First-principles data

DFT (r2SCAN) run on Nb₂Mn in No. 139 finished: modulus of the manganese nuclear quadrupole coupling e²Qq/h = 7.68 MHz, highest-frequency Mn NQR line = 2.30 MHz